Formula  Symmetry  Theory  Unit cell volume (hexagonal axes) [Å³]  Number of atoms in the cell
LiCoOSe  R3m  PBE+U  154.6  12